tetragonal Rb2SCl4 (I4/mmm) / diffusion Monte Carlo on cohesion (with LDA's fixed nodes, against r2SCAN+rVV10) / DMC correction to E_coh -0.13 eV per atom